{"compound": "Ga2AlP3", "space_group": "P3m1", "method": "PBEsol", "softest optical mode frequency at q = 0 (negative if unstable) [1/cm]": 70.51, "mean coefficient of linear thermal expansion at T = 300 K [×10⁻⁶ K⁻¹]": 4.042, "linear thermal expansion coefficient perpendicular to the c axis at 300 K [×10⁻⁶ K⁻¹]": 4.008, "αc at 300 K [×10⁻⁶ K⁻¹]": 4.109, "average Grüneisen parameter at 300 K": 0.589, "isobaric heat capacity at 300 K [J/(mol K)]": 128.82}